Q: What does r2SCAN give for TlMnS2 (space group C2/m)?
A: The average volume per atom is 25.7 Å3/atom.

Task: estimate the r2SCAN result for NbCo2Zn (space group Fm-3m).
Answer: D_calc 8.82 g/cm^3, energy relative to the most stable decomposition products -63 meV per atom, crystal binding energy relative to isolated atoms 4.52 eV/atom and DOS at E_F 0.30 per eV per atom

Task: estimate the Stillinger-Weber (force field) result for zinc-blende ZnS (space group F-43m) ((001)-plane biaxial strain: -0.8%).
Answer: strain energy E_s 0.731 meV per atom and average in-plane stress (σ_xx + σ_yy)/2 (tensile > 0) -0.765 GPa

Task: estimate the PBEsol+DMFT at 300 K with a fixed double counting result for MnFeAlB2 (space group Cmcm) (double counting: fixed, kelvin: 300).
Answer: magnetic-ion character at the poorer band edge in DMFT, set to 0 if gapless or if a wide band determines the gap 0.0 %